Simulation summary

Within MACE-MPA-0 (machine-learned potential), KGdS₂ (R3̄m) is found to have a volume of the unit cell (hexagonal axes, Z = 3) of 322.6 Å³.